Calculations on La3Sc3Sb5Te (P3m1) with DFT (r2SCAN) yield a D_calc of 5.94 g cm⁻³, a signed distance to the hull of all other phases (positive above) of 38 meV/atom, a cohesive energy of 4.60 eV/atom and a DOS at E_F of 0.24 per eV per atom.